Simulation summary

Q: What does PBEsol+DMFT give for TiNb3Co7Ag in R3m?
A: The electronic specific heat coefficient is 47.30 mJ/(mol K²).

Q: What does PBEsol+DMFT give for the (311) facet of cubic RhCo3 in Pm-3m, #221 (4.3 Å slab)?
A: The electronic specific heat coefficient is 92.20 mJ/(mol K²).